DFT results

| Compound | Symmetry | Functional | Result |
|---|---|---|---|
| ScPtSi₂ | Cmcm | r2SCAN | mean Bader charge (Sc) 1.61 e; mean Bader charge (Pt) -2.35 e; mean Bader charge (Si) 0.37 e |
| CdBeTe₂ | Pmc2₁ | r2SCAN+rVV10 | mean Bader charge (Cd) 0.58 e; mean Bader charge (Be) 1.55 e; mean Bader charge (Te) -1.07 e |
| Mn₂GaCr₃O₈ | R-3m | r2SCAN+U | mean Bader charge (Mn) 1.50 e; mean Bader charge (Ga) 1.98 e; mean Bader charge (Cr) 1.85 e; mean Bader charge (O) -1.32 e |
| Zr₆FeRu₅ | Immm | r2SCAN | mean Bader charge (Zr) 1.50 e; mean Bader charge (Fe) -0.97 e; mean Bader charge (Ru) -1.61 e |
| CeTeO₅ | C2/c | r2SCAN | mean Bader charge (Ce) 2.50 e; mean Bader charge (Te) 3.51 e; mean Bader charge (O) -1.20 e |
| Y₂Rh₆P | Fm-3m | r2SCAN | mean Bader charge (Y) 1.74 e; mean Bader charge (Rh) -0.59 e; mean Bader charge (P) 0.08 e |
| C₃₁H₂₆N₂O₄S₂ | P1 | r2SCAN+rVV10 | mean Bader charge (C) 0.18 e; mean Bader charge (H) 0.04 e; mean Bader charge (O) -1.20 e; mean Bader charge (N) -1.29 e; mean Bader charge (S) 0.36 e |
| Zr2Al | I4/mcm | r2SCAN | mean Bader charge (Zr) 0.69 e; mean Bader charge (Al) -1.37 e |